Calculations on CoNiSb4 (P2/m, No. 10) with DFT (r2SCAN) yield a single-crystal elastic constant C11 of 139 GPa, a single-crystal elastic constant C12 of 110 GPa, a single-crystal elastic constant C13 of 56.0 GPa, a single-crystal elastic constant C22 of 138 GPa, a single-crystal elastic constant C23 of 37.4 GPa and a single-crystal elastic constant C33 of 235 GPa.

With hybrid DFT (HSE06), we obtain for HgPu2Br6 (C2/m, No. 12) a calculated E_g (direct) of 2.01 eV.

Calculations on the (100) facet of MnInF3 (P-1, No. 2) (In termination above F, from the bulk band edges) with r²SCAN+U+rVV10 yield a surface electron affinity (EA) of 3.4 eV.

With r²SCAN+rVV10 with HSE06 band edges, we obtain for Pnma LaYO3(100) on Pnma LaScO3(001) a valence band lineup (film measured from the substrate) of 0.26 eV and a conduction band lineup (film measured from the substrate) of 0.77 eV.

With hybrid DFT (HSE06), we obtain for HgIrBr6 (C2/m, No. 12) a calculated band gap E_g of 0.8 eV.

With DFT (r2SCAN), we obtain for the (001) facet of TaNb2Mn3 (P4/mmm, No. 123) (Nb termination above Mn and Ta) a work function of 4.3 eV.

With r²SCAN+rVV10, we obtain for Sr2Bi (I4/mmm, No. 139) an average linear thermal expansion coefficient at 300 K of 18.8 10⁻⁶/K, a mean linear CTE at 300 K (full QHA) of 21.0 10⁻⁶/K, an electronic contribution to the thermal expansion coefficient of -0.1 10⁻⁶/K, a mode-averaged Grüneisen parameter ⟨γ⟩ at T = 300 K of 1.45, a thermal pressure coefficient γ_V at 300 K of 1.5 MPa/K and a volumetric expansion from zero-point vibrations relative to the static lattice of 0.32 % of volume.

With DFT-PBEsol, we obtain for Zr4GaSi (I422, No. 97) an average DOS within approximately ±0.4 eV of the Fermi level of 0.832 states/eV per atom.

Calculations on NbCoSi (Pnma, No. 62) with DFT (r2SCAN) yield an Eliashberg coupling constant λ of 0.11, a share of the total EPC constant due to the three lowest-frequency phonon branches of 9 %, a superconducting transition temperature of 0.00 K, an anisotropic T_c of 0.00 K, an electronic heat capacity coefficient renormalised by electron-phonon coupling of 2.0 mJ/(K² mol of formula units) and a total density of states at E_F (spin up + spin down) of 0.25 per eV per atom.

With DFT (r2SCAN), we obtain for Ba2Ag5Ga3 (P-4m2) a mean atoms-in-molecules (AIM) charge on Ba of 1.28 e, a mean atoms-in-molecules (AIM) charge on Ag of -0.38 e and a mean atoms-in-molecules (AIM) charge on Ga of -0.22 e.

With DFT (r2SCAN), we obtain for TaNi6Ga (P-6m2, No. 187) an E_form of -0.3 eV per atom.

Calculations on a N_O-H_i pair in anatase (titanium dioxide) with hybrid DFT (HSE06) (remark: shallow levels aren't counted) yield a q_min (most negative stable charge) of 0 e.

With DFT (r2SCAN), we obtain for Mn2IrGa (P4/mmm, No. 123) an EFG V_zz (Mn) of 4.29 ×10²¹ V/m², an asymmetry parameter of the electric field gradient at Mn of 0.35, an absolute value of the nuclear quadrupole coupling constant of manganese of 34.2 MHz, a position of the highest-frequency peak in the manganese NQR spectrum of 10.0 MHz, an EFG V_zz (Ga) of 1.72 ×10²¹ V/m² and an asymmetry parameter of the electric field gradient at Ga of 0.00.

With DFT (r2SCAN), we obtain for Ni8ZnGe2 (Immm, No. 71) an optical reflectivity R at 450 nm of 50 %, an optical reflectivity R at 550 nm of 61 %, an optical reflectivity R at 633 nm of 66 % and an optical reflectivity R at 650 nm of 67 %.

With DFT (r2SCAN), we obtain for Mg2HfTiN4 (P-1) (P2/m order) a volume per atom of 10 Å3/atom.

With r²SCAN+rVV10 shifted to the HSE06 gap, we obtain for In5IBr4 (C2/m, No. 12) a calculated absorption onset energy minus bandgap of 0.10 eV, an optical absorption edge at 10 μm⁻¹ (direct transitions only) of 2.24 eV, a direct absorption coefficient at 589 nm of 7.4 per μm and an ideal solar conversion efficiency of a 0.5 micron thick PV cell without phonon-assisted absorption of 27.5 %.

With r²SCAN+rVV10, we obtain for K2SeI6 (I4/m) an electron density-of-states effective mass of 1.6 m_0, a conduction band effective density of states N_c at 300 K of 5e+19 per cm³, an energy separation to the next conduction band of 0.70 eV, a m_h* of 1.1 m_0, a m_dh* of 7.7 m_0 and a N_v at 300 K of 5.3e+20 per cm³.

With DFT (r2SCAN), we obtain for IrCu2Al4 (Cmmm, No. 65) a length of lattice vector a of 6.084 Å, a unit-cell parameter b of 8.087 Å, a unit cell dimension c of 4.078 Å, a mass density of 7.073 g/cm³ and an average nearest-neighbor distance ⟨d_NN⟩ of 2.527 Å.

Calculations on a largely disordered PdTi electrode on ZrO2, with 7 O/nm² at the interface with DFT (r2SCAN) (remark: a learned potential made the glass) yield a work function of the separated electrode of 4.584 eV.

Calculations on CuCo2(AsO4)2 (P-1, No. 2) (absolute temperature 300 K) with r²SCAN+U yield a phonon frequency at which cumulative κ_lat reaches 50% of the total of 61 cm⁻¹ and a phonon frequency at which cumulative κ_lat reaches 90% of the total of 157 cm⁻¹.

Calculations on Ba4Mn3O7(BO3) (Amm2, No. 38) with r²SCAN+U and HSE06 (remark: signs depend on the cell's orientation) yield a piezoelectric matrix element e15 (stress-charge form) of -0.19 C/m², a piezoelectric matrix element e24 (stress-charge form) of 0.94 C/m², a piezoelectric matrix element e31 (stress-charge form) of -0.26 C/m², a piezoelectric matrix element e32 (stress-charge form) of -0.01 C/m² and a piezoelectric matrix element e33 (stress-charge form) of 0.06 C/m².

With DFT (r2SCAN), we obtain for CaRhGaGe2 (I-4m2) a DOS at E_F of 0.31 per eV per atom.

With DFT (r2SCAN), we obtain for TiNbAuGa (Pmmm) a magnitude of the Ti spin magnetic moment with spin-orbit coupling of 0.43 Bohr magnetons.

With DFT (r2SCAN), we obtain for Ca4Ag2AuIn (R-3m) an optical reflectivity R at 450 nm of 40 %, an optical reflectivity R at 550 nm of 43 %, an optical reflectivity R at 633 nm of 69 % and an optical reflectivity R at 650 nm of 72 %.